Computed values

formula; symmetry; system; functional; result
Zr2TiMg3; P4/mmm; -; PBEsol; lowest q = 0 optical phonon frequency ν_opt (minus sign if imaginary) 100.3 1/cm
Fe₂Ni₈In; C2/m; -; r2SCAN; "unscreened plasma frequency 5.13 eV; root-mean-square Fermi velocity 4.22 ×10⁵ m/s; product of resistivity and mean free path 11.3 ×10⁻¹⁶ Ω m²; lowest free-carrier plasma energy 4.92 eV; plasma frequency along the direction where it is highest 5.43 eV; resistivity × MFP along the best axis 9.62 ×10⁻¹⁶ Ω m²"
Ti₃CS; Cmcm; -; r2SCAN; "interband part of Im ε(ω) at a photon energy of 0.5 eV 59; interband part of Im ε(ω) at a photon energy of 0.75 eV 59; interband part of Im ε(ω) at a photon energy of 1 eV 50; interband part of Im ε(ω) at a photon energy of 1.25 eV 37; interband part of Im ε(ω) at a photon energy of 1.5 eV 27; interband part of Im ε(ω) at a photon energy of 2 eV 20"
RbKS; Pnma; hydrogen interstitial, defect formation energy minimized over growth conditions; r2SCAN+rVV10 with HSE06 band edges; "defect formation energy ΔHD,q (q = +1, EF = EV) -0.39 eV; defect formation energy ΔHD,q (q = 0, EF = EV) 1.60 eV; defect formation energy ΔHD,q (q = -1, EF = EV) 4.31 eV"
TiAlN₂(001) (P4/mmm) [rock salt (100)] on a NbP(001) (I4₁md) substrate; -; -; r2SCAN+rVV10; shortest nearest-neighbour distance across the interface 2.48 Å
Rb₂CoS₂; Ibam; -; r2SCAN+rVV10 shifted to the HSE06 gap; "direct absorption onset at α = 1 μm⁻¹ 3.75 eV; calculated absorption edge offset above Eg 0.01 eV; direct absorption onset at α = 10 μm⁻¹ 3.75 eV; optical absorption coefficient for vertical transitions at a wavelength of 589 nm 0.00 per μm; maximum theoretical PV efficiency for a 0.5-micrometer-thick absorber (direct absorption only) 0.4 %"
Cd7STe6; R3m; neutral Te vacancy (site 5 of 6), 42-atom cell; r2SCAN; "calculated largest gap near EF 1.106 eV; calculated electronic gap between occupied and empty levels 1.106 eV"
TiCoAl; Pnma; -; r2SCAN; E_f -0.4 eV per atom
Ac2FePuO8; P-1; -; r2SCAN+U; "electron density-of-states effective mass 1.8 m0; conduction-band effective DOS at 300 K 6.1e+19 cm⁻³; CB1–CB2 separation within the CBM spin channel 0.26 eV; separation between the spin-up and spin-down conduction band minima 0.25 eV; mh* 6.6 m0; hole DOS mass mdh 5.2 m0"
La₂AlGe₂; C2/m; -; r2SCAN; "elastic stiffness C11 129 GPa; elastic stiffness C12 23.8 GPa; elastic stiffness C13 28.3 GPa; elastic stiffness C22 135 GPa; elastic stiffness C23 55.9 GPa; elastic stiffness C33 125 GPa"
ordered Ba₃BiSb₀.₅P₀.₅; P2₁/c; 121Sb Mössbauer spectrum; r2SCAN+rVV10; "δ(Sb) relative to InSb 0.99 mm/s; e²qQ for Sb -3.27 mm/s; main component Vzz of the EFG tensor at Sb 7.46 ×10²¹ V/m²; Sb-site field-gradient asymmetry parameter 0.39"
ScZnGaGe; Pmmm; -; r2SCAN; "shortest Sc–Ge bond length 2.81 Å; shortest Zn–Ga bond length 2.81 Å"
La₂HfO₅; Cmcm; -; HSE06; "calculated smallest valence-to-conduction band separation at the same k-point 5.11 eV; calculated band gap with SOC 5.03 eV; calculated lowest direct energy gap with spin–orbit effects 5.10 eV"
C₆H₄BO₂Cl; C2/c; -; r2SCAN+rVV10; E_f -0.5 eV per atom
BaRhSn; P2₁/c; -; r2SCAN; "unscreened plasma frequency 1.95 eV; root-mean-square Fermi velocity 2.87 ×10⁵ m/s; product of resistivity and mean free path 39.5 ×10⁻¹⁶ Ω m²; lowest free-carrier plasma energy 1.53 eV; plasma frequency along the direction where it is highest 2.23 eV; resistivity × MFP along the best axis 31.0 ×10⁻¹⁶ Ω m²"
SrMnIrAs2; I-4m2; -; r2SCAN; "mean Bader basin volume V_Bader of Sr 18.9 Å^3; mean Bader basin volume V_Bader of Mn 11.8 Å^3; mean Bader basin volume V_Bader of Ir 22.6 Å^3; mean Bader basin volume V_Bader of As 23.7 Å^3"